First-principles data

BeGeN2 [I-42d], antisite Be on the Ge sublattice; r2SCAN with HSE06 band edges; transition level above valence band (-1/-2): 1.65 eV; transition level below conduction band (-1/-2): 2.81 eV
AgMgAsO4 [I-4], N replacing O; HSE06 hybrid DFT (remark: further charges may be stable); transition level above valence band (0/-1): 2.13 eV; transition level below conduction band (0/-1): 1.38 eV
tungstenite (WS2) [P63/mmc], C replacing S; r2SCAN+rVV10 with HSE06 band edges (remark: further charges may be stable); transition level above valence band (0/-1): 0.66 eV; transition level below conduction band (0/-1): 0.92 eV
hexagonal GaN, Ca replacing Ga; r2SCAN meta-GGA; transition level above valence band (0/-1): 0.16 eV; vs observed: GaN (P63mc): defect level above the valence band 169 meV (for Ca, acceptor, ion-implanted, approximate)
CaPdP2O7 [Imma], Cl replacing O, on the 16j site with fractional coordinates 0.22, 0.14, 0.44; r2SCAN with HSE06 band edges; transition level above valence band (+1/0): 1.04 eV; transition level below conduction band (+1/0): 1.34 eV
Cu2InGaO4 [P-3m1], vacancy on the In sublattice; HSE06 hybrid DFT; transition level above valence band (-2/-3): 1.09 eV; transition level below conduction band (-2/-3): 0.78 eV
BiRuSe [P21/c], H interstitial; r2SCAN with HSE06 band edges; transition level above valence band (+1/0): 0.94 eV; transition level below conduction band (+1/0): 0.01 eV
monoclinic ZrO2, pair made of Ge replacing Zr and the F interstitial; PBE0 (remark: Ge_Zr–F_i(+2) can rearrange into a lower defect; Ge_Zr–F_i can rearrange into a lower defect; the host may rearrange around Ge_Zr–F_i(+2)); transition level above valence band (+2/0): 0.71 eV